[r²SCAN+rVV10] AgNO2 (Imm2): 4d-projected electron count per Ag site in the occupied bands = 9.9, DOS-weighted average of E − E_VBM over occupied Ag 4d states = -2.34 eV, 2p-projected electron count per N site in the occupied bands = 2.6, DOS-weighted average of E − E_VBM over occupied N 2p states = -7.42 eV, 2p-projected electron count per O site in the occupied bands = 4.4, DOS-weighted average of E − E_VBM over occupied O 2p states = -4.97 eV
[r²SCAN] Y2RuGa6 (P-3m1): 4d-projected electron count per Y site in the occupied bands = 2.1, centre of gravity of the occupied Y 4d states with respect to the Fermi energy = -2.76 eV, 4d-projected electron count per Ru site in the occupied bands = 7.5, centre of gravity of the occupied Ru 4d states with respect to the Fermi energy = -2.30 eV, 4s-projected electron count per Ga site in the occupied bands = 1.0, centre of gravity of the occupied Ga 4s states with respect to the Fermi energy = -6.74 eV
[r²SCAN+rVV10] triclinic C16H24N6O8 (P-1, No. 2): 2p-projected electron count per C site in the occupied bands = 2.6, DOS-weighted average of E − E_VBM over occupied C 2p states = -4.58 eV, 1s-projected electron count per H site in the occupied bands = 0.6, DOS-weighted average of E − E_VBM over occupied H 1s states = -5.40 eV, 2p-projected electron count per O site in the occupied bands = 4.7, DOS-weighted average of E − E_VBM over occupied O 2p states = -3.04 eV
[r²SCAN+rVV10] TlGeAsTe3 (P21/m): 4p-projected electron count per Ge site in the occupied bands = 2.3, DOS-weighted average of E − E_VBM over occupied Ge 4p states = -3.84 eV, 4s-projected electron count per As site in the occupied bands = 1.9, DOS-weighted average of E − E_VBM over occupied As 4s states = -10.72 eV, 4p-projected electron count per As site in the occupied bands = 3.0, DOS-weighted average of E − E_VBM over occupied As 4p states = -4.43 eV